Within r²SCAN, for its lowest face, SrLa4Pt4 [I4/m] is found to have a surface energy of 0.64 J/m² and a work function of 2.98 eV.
Within r²SCAN, for its lowest face, Cu2Mg11S12 [P-3m1, No. 164] is found to have a surface energy of 0.71 J/m² and a surface ionisation energy of the face of 3.71 eV.